Within r2SCAN+rVV10, Sr8PdZn2 (space group C2/m) is found to have a unit cell volume (22 atoms) of 971.1 Å³. Within DFT-PBEsol, Al1 Hg3 Sr2 (space group P-6m2) is found to have a volume of the conventional unit cell (6 atoms) of 161.2 Å³. cesium manganese triiodide (space group P6_3/mmc) was studied in DFT-r2SCAN, where its unit cell volume equals 411.8 Å³ and its number of formula units Z equals 2. Ca2 Mn1 O6 Zn1 (space group P4/mmm) was studied in PET-OMat-S (machine-learned potential), where its volume of the unit cell (Z = 1) equals 115.2 Å³. Within MACE-MPA-0 (machine-learned potential), Cd4ZnS4Se (space group R3m) is found to have a unit-cell volume (hexagonal axes) of 773.9 Å³ and a number of formula units Z of 3. Within DFT-r2SCAN, Gd1 Li1 Mg5 O12 Sr5 (space group P2_1) is found to have a volume of the conventional unit cell (Z = 2) of 624.5 Å³ and a volume per atom of 13.01 Å³. Cd1 Mg1 Te2 (space group P4/mmm) was studied in DFT-PBEsol, where its volume of the unit cell equals 106.1 Å³, its number of formula units Z equals 1 and its volume per atom equals 26.53 Å³. TiNbSi (space group P-62m) was studied in r2SCAN+D3(BJ), where its volume of the conventional unit cell equals 140.2 Å³ and its number of atoms in the cell equals 9. Co1 F4 Na1 (space group Cmmm) was studied in PET-OMat-S (machine-learned potential), where its cell volume V (12 atoms) equals 157.7 Å³. Within rev-vdW-DF2, Br1 H2 Hg1 N1 (space group Pmma) is found to have a cell volume of 167.0 Å³ and a number of atoms in the cell of 10. Co3 Fe2 Ni3 (space group P4mm) was studied in SevenNet-l3i5 (machine-learned potential), where its unit cell volume equals 88.40 Å³ and its number of atoms in the cell equals 8. VN (space group P63/mmc) was studied in DFT-r2SCAN, where its unit cell volume (4 atoms) equals 34.48 Å³.